Simulation summary

compound	symmetry	functional	result
Cd2SrBa3Sb4	Cm, No. 8	HSE06	unit cell volume 742.7 Å³; number of atoms in the cell 20
ZnSnPAs	R3m	HSE06	cell volume V (hexagonal axes) 290.4 Å³; number of atoms in the cell 12
UGdSe4	Imm2, No. 44	r²SCAN	unit cell volume 301.3 Å³; number of atoms in the cell 12
NiBaGe	Pnma, No. 62	r²SCAN	cell volume V (12 atoms) 302.6 Å³
Ag3YP	P4mm, No. 99	r²SCAN	unit-cell volume (5 atoms) 98.91 Å³
BiCuOSe	P4/nmm	r²SCAN	cell volume (Z = 2) 138.6 Å³; volume per atom 17.33 Å³
NiAgCaF6	P-31c, No. 163	PBE+U	unit cell volume 257.2 Å³; number of atoms in the cell 18
AgBaAs	P-6m2	LDA	unit cell volume 78.33 Å³; number of atoms in the cell 3
Al3GaIn2As6	P-4m2, No. 115	PET-OMAD-S+D3(BJ) (machine-learned potential)	unit cell volume (12 atoms) 285.6 Å³
AgCuGa2Te2Se2	C2	r2SCAN+rVV10	unit cell volume (16 atoms) 410.4 Å³
MoW2TaSe8	Imm2, No. 44	rev-vdW-DF2	cell volume (Z = 2) 500.9 Å³
AlGaInScN4	Pm, No. 6	r²SCAN	unit cell volume 102.4 Å³; number of formula units Z 1
MoW2O9	Cmmm, No. 65	PBEsol	cell volume V (24 atoms) 358.5 Å³
HfNiS3	P3m1, No. 156	r2SCAN+rVV10	volume of the unit cell (80 atoms) 1501 Å³
MgLuNi2P2	P-3m1	LDA	unit cell volume (Z = 1) 86.60 Å³; volume per atom 14.43 Å³
irarsite (IrAsS)	P213, No. 198	HSE06	cell volume (Z = 4) 193.3 Å³